triclinic InCuMg2Se4 in No. 1 (Cm site ordering, fraction of unlike pairs = 54%) was studied in MACE-MPA-0 (machine-learned potential), where its energy difference ΔE with respect to the Cm arrangement having 46% dissimilar-atom pairs equals 17.98 meV/atom.